Simulation summary

compound  space group  system  functional  remark  result
Yb-211 (CuYb$_{2}$BaO$_{5}$)  -  -  r²SCAN+U  -  ΔH$_{f}$ -2.84 eV atom⁻¹
orthorhombic AlAgNa$_{4}$Te$_{4}$  Pbca  -  r²SCAN+rVV10  -  modulus of rigidity 6 GPa; Young's modulus E 16 GPa
CsTaCl6  C2/c  -  r²SCAN+rVV10  -  energy offset between the first and second valence bands 0.00 eV
Tl2MnBr2Cl2  C2/m  -  hybrid DFT (HSE06)  -  magnitude of the largest Mn magnetic moment within atomic spheres 4.44 Bohr magnetons
Zn3BeTe4  I-42m  N on Te's site, in the growth that favours it most  r²SCAN+rVV10 with HSE06 band edges  -  energy of defect formation with the Fermi level at the gap centre 2.65 eV
LaPdO4  P-1  -  hybrid DFT (HSE06)  doubtful: the run may have ended in a false, metastable or unconverged electronic or spin state  calculated bandgap 0.00 eV
monoclinic In$_{2}$Zn$_{2}$Mg$_{3}$  C2/m  -  DFT (r2SCAN)  -  400–700 nm absorption cross section per volume of a sphere in water in the small-particle limit 7.3 μm²/μm³; 700–1350 nm absorption cross section per volume of a sphere in water in the small-particle limit 2.7 μm²/μm³
AlYO$_{3}$ perovskite  -  Al$_{\mathrm{i}}$ center  r²SCAN with HSE06 band edges  further charges may be stable  no-phonon line energy for hole trapping by the defect in charge state +2 4.70 eV; d$_{FC}$ (hole capture, initial charge state +2) 1.90 eV; emission peak energy for radiative hole capture in charge state +2 2.80 eV; spectral width of the emission at T = 300 K (h⁺ capture, initial q = +2) 0.83 eV
orthorhombic Cs$_{3}$OCl  Pnma  holes  r²SCAN+SOC  The holes are so heavy that they may hop rather than move in bands, which the calculation assumes  peak τ-scaled power factor σS²/τ at 300 K 8.7 ×10¹⁰ W/(m K² s); peak τ-scaled power factor σS²/τ at 600 K 10 ×10¹⁰ W/(m K² s); peak τ-scaled power factor σS²/τ at 900 K 11 ×10¹⁰ W/(m K² s)
tetragonal PdRu$_{2}$Sc$_{3}$  P4/mmm  -  DFT (r2SCAN)  -  elastic constant C$_{11}$ 257 GPa; elastic constant C$_{12}$ 83.0 GPa; elastic constant C$_{13}$ 86.4 GPa; elastic constant C$_{33}$ 239 GPa; elastic constant C$_{44}$ 47.5 GPa; elastic constant C$_{66}$ 51.4 GPa
monoclinic W$_{3}$Sc$_{2}$Si$_{4}$  P2$_{1}$/c  -  DFT (r2SCAN)  -  N(E$_{F}$) 0.29 per eV per atom
orthorhombic Ru$_{2}$Si  Pnma  -  DFT (r2SCAN)  -  maximum phonon wavenumber 390 cm⁻¹; arithmetic mean of the phonon frequencies 227 cm⁻¹; T$_{D}$ derived from the average phonon frequency 435 K; largest gap in the phonon spectrum 38 cm⁻¹; zero-point vibrational energy 42.2 meV atom⁻¹; specific heat at constant volume at 298 K 0.291 J/(g K)
Be2(BO3)(OH)  Pbca  -  DFT (r2SCAN)  -  Frohlich constant for electrons 1.40; electron-polaron binding energy E$_{b}$ 187 meV; conduction-band polaron mass 0.73 mₑ; α$_{h}$ 3.73; averaged LO-phonon energy E$_{LO}$ 131 meV
Ba2HfS2Se2  I4/mmm  -1.2% biaxial strain in the (001) plane  hybrid DFT (HSE06)  -  calculated smallest direct gap 1.390 eV; energy relative to the unstrained structure 3.808 meV atom⁻¹; ⟨σ$_{∥}$⟩ (tension positive) -1.815 GPa
oP10-CrB$_{4}$  -  -  DFT (r2SCAN)  -  ΔH$_{f}$ -0.27 eV atom⁻¹
CaSiN2  Pbca  interstitial H  r²SCAN with HSE06 band edges  -  ε(+1/-1) − E$_{v}$ 2.80 eV; E$_{c}$ − ε(+1/-1) 1.95 eV